{"formula": "carbon", "sg": "#227", "case": "+0.8% biaxial strain in the (001) plane", "xc": "r2SCAN", "harmonic mean of the directional hole effective masses [m_0]": 0.315, "ΔE vs. the undeformed cell [meV atom⁻¹]": 2.285, "average in-plane normal stress (+ tensile, − compressive) [GPa]": 9.382, "lab value": "C (diamond, Fd-3m): hole mass 1.1 m_e (single crystal, 1e+16 carriers per cm³, 300 K, type IIb, p-type, optical)"}
{"formula": "RbSe", "sg": "#176", "xc": "r2SCAN", "spectral width of the transparent region above the lowest plasmon frequency [eV]": 1.62, "energy width of the hyperbolic regime [eV]": 1.51, "CIELAB chroma": 9, "CIE 1976 lightness (L*)": 33, "a*": 3, "colour coordinate b*": -8}
{"formula": "Nb2PdB6", "sg": "#191", "xc": "r2SCAN", "D_calc [g/cm^3]": 7.07, "atomisation energy per atom [eV per atom]": 6.38, "density of states at the Fermi level [per eV per atom]": 0.30}
{"formula": "CaAl2Se4", "sg": "Fddd", "xc": "r2SCAN", "D_calc [g/cm^3]": 3.83, "energy above the convex hull of competing phases [meV atom⁻¹]": -25, "atomisation energy per atom [eV per atom]": 4.18}
{"formula": "Zn2Al2TaN5", "sg": "Cmc21", "xc": "DD-r2SCANH with spin-orbit coupling", "calculated E_gap [eV]": 4.0}
{"formula": "AlGaSb2", "sg": "#156", "xc": "PBE", "remark": "doubtful: the gap is so narrow that the bands may be crossed or inverted", "calculated E_gap [eV]": 0.1}
{"formula": "rubidium molybdenyl iodate", "sg": "#33", "xc": "r2SCAN", "mean atomic volume [A^3/atom]": 16}
{"formula": "LaTiNbO6", "sg": "#9", "xc": "r2SCAN", "E_form [eV per atom]": -3.4}
{"formula": "Ta3W5MoAs", "sg": "#129", "xc": "r2SCAN", "D_calc [g/cm^3]": 16.50, "atomisation energy per atom [eV per atom]": 7.38, "density of states at the Fermi level [per eV per atom]": 0.29}
{"formula": "SrPr2Pt3", "sg": "#63", "xc": "r2SCAN+rVV10", "mean atomic volume [A^3/atom]": 25}
{"formula": "Cd5SbTe4", "sg": "#119", "xc": "r2SCAN+rVV10", "E_form [eV per atom]": -0.4}
{"formula": "Hf2N2Se", "sg": "#71", "xc": "r2SCAN+rVV10", "wavenumber of the softest optical phonon [cm-1]": 52, "wavenumber of the highest vibrational mode at the Brillouin zone center with TO–LO splitting [cm-1]": 724, "total hyperbolic bandwidth [cm-1]": 347}